DFT results

r²SCAN and HSE06 gives orthorhombic calcium palladium fluoride CaPdF5 (No. 71) (remark: has imaginary modes) a high-frequency dielectric constant ε∞ of 3.11, an optical refractive index of 1.76, a birefringence Δn of 0.548, a R (below Eg) of 0.076, an electronic dipole polarizability of 10.7 Å³ per formula unit and a highest infrared-active longitudinal optical mode frequency of 678 cm^-1.
HSE predicts that rhombohedral copper cobalt oxide CuCoO3 (No. 148) has a high-frequency dielectric constant ε∞ of 11.2, an optical refractive index of 3.35, a birefringence Δn of 0.041, a R (below Eg) of 0.292 and an electronic dipole polarizability of 8.28 Å³ per formula unit.
r²SCAN gives orthorhombic Ca5Al2Si2N8 (No. 60) a high-frequency dielectric constant ε∞ of 4.77, an ε_ionic of 11.4, an optical refractive index of 2.18, a birefringence Δn of 0.036, a R (below Eg) of 0.138 and an electronic dipole polarizability of 29.1 Å³ per formula unit.
HSE predicts that GdAgSe2 (I41md) has a high-frequency dielectric constant ε∞ of 7.66, an optical refractive index of 2.77, a birefringence Δn of 0.142, a R (below Eg) of 0.220 and an electronic dipole polarizability of 16.2 Å³ per formula unit.
HSE gives tetragonal V3O6(AsO4) (No. 115) a high-frequency dielectric constant ε∞ of 4.45, an optical refractive index of 2.11, a birefringence Δn of 0.486, a R (below Eg) of 0.127 and an electronic dipole polarizability of 22.0 Å³ per formula unit.
r²SCAN gives orthorhombic cadmium beryllium selenide CdBe2Se3 (No. 43) a high-frequency dielectric constant ε∞ of 5.96, an ε_ionic of 3.02, an optical refractive index of 2.44, a birefringence Δn of 0.052, a R (below Eg) of 0.176 and an electronic dipole polarizability of 18.3 Å³ per formula unit.
r²SCAN gives MgAl10O16 (R3m) a high-frequency dielectric constant ε∞ of 2.96, an ε_ionic of 5.40, an optical refractive index of 1.72, a birefringence Δn of 0.012, a R (below Eg) of 0.070 and an electronic dipole polarizability of 23.6 Å³ per formula unit. Measurements on MgAl10O16 (spinel, Fd-3m) find a refractive index of 1.729 (at 589 nm, synthetic, MgO.5Al2O3).
r²SCAN predicts that RbIn3Cr2O8(OH)6 (R-3m) has a high-frequency dielectric constant ε∞ of 3.12, an ε_ionic of 3.78, an optical refractive index of 1.77, a birefringence Δn of 0.020, a R (below Eg) of 0.077 and an electronic dipole polarizability of 31.6 Å³ per formula unit.
HSE gives rhombohedral strontium gadolinium oxide Sr3Gd4O9 (No. 146) a high-frequency dielectric constant ε∞ of 3.56, an optical refractive index of 1.89, a birefringence Δn of 0.017, a R (below Eg) of 0.094 and an electronic dipole polarizability of 29.4 Å³ per formula unit.
HSE gives cubic gold aluminum sulfide AuAl5S8 (No. 216) a high-frequency dielectric constant ε∞ of 6.25, an optical refractive index of 2.50, a birefringence Δn of 0.000, a R (below Eg) of 0.184 and an electronic dipole polarizability of 39.1 Å³ per formula unit.
HSE gives tetragonal silver gallium sulfide AgGa5S8 (No. 111) a high-frequency dielectric constant ε∞ of 5.33, an optical refractive index of 2.31, a birefringence Δn of 0.009, a R (below Eg) of 0.156 and an electronic dipole polarizability of 43.1 Å³ per formula unit.
r²SCAN predicts that tetragonal potassium tetraperoxovanadate (No. 121) has a high-frequency dielectric constant ε∞ of 2.80, an ε_ionic of 6.59, an optical refractive index of 1.67, a birefringence Δn of 0.033, a R (below Eg) of 0.064 and an electronic dipole polarizability of 15.3 Å³ per formula unit.
HSE predicts that triclinic ZnAl2Te2Se2 (No. 1) has a high-frequency dielectric constant ε∞ of 6.43, an optical refractive index of 2.54, a birefringence Δn of 0.055, a R (below Eg) of 0.189 and an electronic dipole polarizability of 29.1 Å³ per formula unit.
r²SCAN+U+rVV10 and HSE06 gives K3Mo2Br9 (P63/m) a high-frequency dielectric constant ε∞ of 3.37, an optical refractive index of 1.83, a birefringence Δn of 0.088, a R (below Eg) of 0.087, an electronic dipole polarizability of 46.1 Å³ per formula unit and a highest infrared-active longitudinal optical mode frequency of 259 cm^-1.
HSE gives monoclinic strontium cobalt oxide Sr3Co2O6 (No. 15) a high-frequency dielectric constant ε∞ of 4.59, an optical refractive index of 2.14, a birefringence Δn of 0.353, a R (below Eg) of 0.132 and an electronic dipole polarizability of 18.1 Å³ per formula unit.
HSE gives monoclinic MgCrP2O7 (No. 5) a high-frequency dielectric constant ε∞ of 2.80, a lowest optical phonon frequency at Γ of 75 cm^-1 and a maximum zone-center phonon frequency with LO-TO splitting of 1270 cm^-1.
HSE predicts that Cs3NiF7 (P4/mbm) has a high-frequency dielectric constant ε∞ of 2.46, an optical refractive index of 1.57, a birefringence Δn of 0.019, a R (below Eg) of 0.049 and an electronic dipole polarizability of 16.6 Å³ per formula unit.
revPBE+D3 predicts that orthorhombic indium(I) bromide (No. 63) has a high-frequency dielectric constant ε∞ of 7.73. When it is measured, the electronic permittivity is 6.5.
HSE gives triclinic zinc manganese gallium oxide ZnMn2GaO6 (No. 1) a high-frequency dielectric constant ε∞ of 6.09, an optical refractive index of 2.47, a birefringence Δn of 0.084, a R (below Eg) of 0.179 and an electronic dipole polarizability of 14.8 Å³ per formula unit.
r²SCAN+U and HSE06 predicts that monoclinic Ag2VO(P2O7) (No. 14) has a high-frequency dielectric constant ε∞ of 3.34, an ε_ionic of 5.32, an optical refractive index of 1.83, a birefringence Δn of 0.057, a R (below Eg) of 0.086 and an electronic dipole polarizability of 17.1 Å³ per formula unit.
r²SCAN predicts that monoclinic tungsten molybdenum oxide WMoO6 (No. 14) (remark: has imaginary modes) has a high-frequency dielectric constant ε∞ of 9.73, an optical refractive index of 3.12, a birefringence Δn of 0.062, a R (below Eg) of 0.265, an electronic dipole polarizability of 18.3 Å³ per formula unit and a highest infrared-active longitudinal optical mode frequency of 877 cm^-1.
HSE predicts that monoclinic barium neodymium niobate (No. 12) has a high-frequency dielectric constant ε∞ of 4.24, an optical refractive index of 2.06, a birefringence Δn of 0.017, a R (below Eg) of 0.120 and an electronic dipole polarizability of 19.7 Å³ per formula unit.
HSE predicts that orthorhombic strontium calcium manganese telluride SrCaMnTe3 (No. 63) has a high-frequency dielectric constant ε∞ of 6.21, an optical refractive index of 2.49, a birefringence Δn of 0.055, a R (below Eg) of 0.183 and an electronic dipole polarizability of 28.9 Å³ per formula unit.
HSE gives orthorhombic barium calcium palladium oxide Ba2CaPd3O6 (No. 69) a high-frequency dielectric constant ε∞ of 4.72, an optical refractive index of 2.17, a birefringence Δn of 0.209, a R (below Eg) of 0.137 and an electronic dipole polarizability of 25.0 Å³ per formula unit.